compound	space group	case	theory	remark	result
Cd1 K1 O2 Rb1	I4mm, no. 107	(001) plane strained biaxially by +3%	DFT-PBEsol	-	volume per atom 24 A^3/atom
Mg2 O8 Ti3	P6<sub>3</sub>mc, no. 186	N incorporated on the O sublattice (N<sub>O</sub>), 2b site at fractional coordinates 1/3, 2/3, 0.79, optimal growth conditions for forming this defect	r²SCAN with HSE06 band edges	further charges may be stable	defect formation energy at mid-gap 1.77 eV
Ir1 Ru4 Ti5	P4/mmm, no. 123	-	DFT (r2SCAN)	-	magnetic moment 0.0 μB/atom
Ba2 Ca2 F2 O1 Se2	I4/mmm, no. 139	-	r²SCAN with spin–orbit coupling	-	r2SCAN-calculated gap including spin-orbit effects 3.54 eV
MnPd2	Pnma	-	DFT (r2SCAN)	-	electronic density of states at the Fermi level N(E<sub>F</sub>) 0.20 per eV per atom
Ba2InP2	Cmc21	-	r²SCAN+rVV10	has imaginary modes	minimum phonon frequency (negative if imaginary) -51 1/cm; phonon cutoff frequency 277 1/cm
Au1 Ho1	Cmcm, no. 63	-	DFT (r2SCAN)	-	plasma energy 3.99 eV; root-mean-square Fermi velocity 4.75 ×10⁵ m/s; ρ<sub>0λ</sub> product 15.7 ×10⁻¹⁶ Ω m²; lowest plasma frequency ω<sub>p</sub> 3.74 eV; maximum plasma frequency 4.18 eV; resistivity–mean free path product along the best axis 14.3 ×10⁻¹⁶ Ω m²
Hf1 Ir1 Mg1 Rh1	F-43m, no. 216	-	DFT (r2SCAN)	-	Hf 5d electron count per atom (filled states) 3.0; occupied Hf 5d band center relative to the Fermi level -3.36 eV; Rh 4d electron count per atom (filled states) 8.5; occupied Rh 4d band center relative to the Fermi level -3.04 eV; Ir 5d electron count per atom (filled states) 8.2; occupied Ir 5d band center relative to the Fermi level -3.19 eV
Nb<sub>4</sub>AlC<sub>3</sub> MAX phase	-	temperature: 300 K	DFT (r2SCAN)	-	median group velocity of heat-carrying phonons along the direction of lowest thermal conductivity 1.6 km/s; median phonon lifetime (heat-carrying modes, minimum-κ direction) 31 ps
N1 Pd1 V2	Pmmn, no. 59	-	DFT (r2SCAN)	-	partial DOS of V 3d states at E<sub>F</sub> per eV and V atom 1.21; partial DOS of Pd 4d states at E<sub>F</sub> per eV and Pd atom 0.44; partial DOS of N 2p states at E<sub>F</sub> per eV and N atom 0.072
La7Se10	I-4	-	DFT (r2SCAN)	-	heat of formation -2.3 eV atom⁻¹
Sr2CrSbO6	P21/c	-	r²SCAN+U	-	magnetic moment 0.0 μB/atom
Ca2 Sc1 Se3	Fddd, no. 70	-	DFT (r2SCAN)	-	product of resistivity and electron mean free path along the least favourable axis 28.7 ×10⁻¹⁶ Ω m²
Li2 S4 Sb1 Tb1	P2/m, no. 10	-	DFT (r2SCAN)	-	VB1–VB2 splitting 1.51 eV
Cu2 Ga1 In1 Se2 Te2	C2, no. 5	Si incorporated on the Ga sublattice (Si<sub>Ga</sub>), under the most favorable growth conditions for the defect	r²SCAN+rVV10 with HSE06 band edges	-	E<sub>f</sub>(q = +1, E<sub>F</sub> = E<sub>VBM</sub>) 0.14 eV; E<sub>f</sub>(q = 0, E<sub>F</sub> = E<sub>VBM</sub>) 1.11 eV; E<sub>f</sub>(q = -1, E<sub>F</sub> = E<sub>VBM</sub>) 2.32 eV
Ag3 As1 O4	P-43n, no. 218	-	r²SCAN with spin–orbit coupling	-	spin splitting ΔE<sub>VB</sub> 0.00 meV; conduction-electron spin splitting 0.00 meV